DFT results

crystal	space group	method	remark	E_form [eV atom⁻¹]
SbBPAs	R3m	r²SCAN	doubtful: it includes the strain energy of another functional's geometry	0.01
Ni2Ge3O8	#12	r2SCAN+U	-	-1.66
PbAgSeBr	#129	rVV10	-	-0.14
VCu2Ba2F12	#2	r2SCAN+U	-	-3.09